First-principles data

With HSE, we obtain for LiY2CrO6 [P21/c] a max abs(m) in Cr atomic spheres of 0.91 μB.
With r²SCAN with spin–orbit coupling, we obtain for conduction-band electrons in AgAlSeTe [Cc] a Seebeck coefficient (1e+18 cm⁻³ doping, 900 K) of -401 μV K⁻¹, a Seebeck coefficient (1e+19 cm⁻³ doping, 900 K) of -212 μV K⁻¹ and a Seebeck coefficient (1e+20 cm⁻³ doping, 900 K) of -80 μV K⁻¹.
With r²SCAN, we obtain for Nb5Sb4 [I4/m] a resistivity ρ at 300 K of 53.0 μΩ-cm.
With r²SCAN with spin–orbit coupling, we obtain for holes in the valence band of spinel CdIn2O4 [Fd-3m] (remark: The undoped crystal's own electrons and holes change the coefficient by 10 μV/K or more up to 10¹⁸ per cm³ at 900 K, and the second set's often at heavier doping and lower temperature too. Those values hang on the gap, and on giving electrons and holes the same relaxation time. r2SCAN usually makes a gap too narrow. HSE06 gives these bands a gap of 2.53 eV; The holes are so heavy that they may hop rather than move in bands, which the calculation assumes) a Seebeck coefficient (1e+18 cm⁻³ doping, 300 K) of 848 μV K⁻¹, a Seebeck coefficient (1e+19 cm⁻³ doping, 300 K) of 650 μV K⁻¹, a Seebeck coefficient (1e+20 cm⁻³ doping, 300 K) of 452 μV K⁻¹ and a Seebeck coefficient (1e+21 cm⁻³ doping, 300 K) of 251 μV K⁻¹.